Within r²SCAN+rVV10, monoclinic Ga15 P5 Se11 (Cm, monoclinic) is found to have a magnetic moment of 0.00 μB per formula unit.
Within DFT (r2SCAN), orthorhombic Al1 F5 Zn1 (Immm, orthorhombic) is found to have a magnetic moment of 0.00 μB per formula unit.
Within r²SCAN+rVV10, Hg2SnF4 (I4/m) is found to have a magnetic moment of 0.00 μB per formula unit.
SrNiO3 (C2/m) was studied in r²SCAN+U, where its magnetic moment equals 0.00 μB per formula unit.
Ti2AuC (P-3m1) was studied in DFT (r2SCAN), where its magnetic moment equals 0.00 μB per formula unit.
rhombohedral As3 Ge2 Li1 O12 (R$\bar{3}$c, rhombohedral) was studied in r²SCAN+rVV10, where its magnetic moment equals 0.00 μB per formula unit.
Within DFT (r2SCAN), EuTiO3 (I4/mcm) (remark: other calculations of this phase find no net moment) is found to have a magnetic moment of 6.97 μB per formula unit.
Within rVV10, orthorhombic Ca1 Ir1 O3 (Cmcm, orthorhombic) (remark: in its own antiferromagnetic order) is found to have a magnetic moment of 0.00 μB per formula unit.